| Compound | Space group | System | Method | Remark | Result |
|---|---|---|---|---|---|
| SnZnSe | R3m | - | PBEsol | - | volume per atom 27.1 Å^3/atom |
| HfErN2 | P6_3/mmc | neutral vacant N site | r2SCAN | 4f moments left out | vacancy-induced change in total magnetic moment -2.39 μB |
| TlI-type tin monosulfide | - | - | r2SCAN+rVV10 | - | exfoliation energy normalised by in-plane area 30.8 meV Å⁻²; exfoliation energy without dispersion correction 13.4 meV Å⁻² |
| Zn16PdSc2 | R3m | - | r2SCAN | - | interband imaginary permittivity ε″ at 3 eV 21; interband imaginary permittivity ε″ at 5 eV 5.9 |
| Al6RhMg2 | P-3m1 | - | r2SCAN | - | real part ε1 of the complex permittivity for 633 nm light -7.3; imaginary permittivity ε″ at 633 nm 28 |
| In3Sr3Ba | R-3m | - | r2SCAN | - | DOS at the Fermi level 0.78 per eV per atom |
| Mn4SiO7 | P6_3 | - | r2SCAN+U | - | net spin moment 0.00 μ_B/atom |
| Mo2CrFe3O12 | P-1 | - | r2SCAN+U | - | maximum magnetic moment on an individual atom 3.89 μB; μ_0M_s 0.00 T; E(lowest non-FM order) − E(FM) -149 meV per magnetic atom |
| Ni2Co | I4_1/amd | - | r2SCAN | - | interband imaginary permittivity ε″ at 3 eV 13; interband imaginary permittivity ε″ at 5 eV 3.8 |
| SnFeTi | Pnma | - | r2SCAN | - | DOS at the Fermi level (SOC included) 0.39 per eV per atom |
| full-Heusler Co2ScGe | - | - | r2SCAN | - | distance between the nearest cobalt and germanium atoms 2.58 angstrom; distance between the nearest scandium and cobalt atoms 2.58 angstrom |
| AuCuRbBr6 | P1 | - | r2SCAN+U+rVV10 | - | Cu quadrupolar coupling magnitude 45.8 MHz; highest-frequency Cu NQR line 23.1 MHz |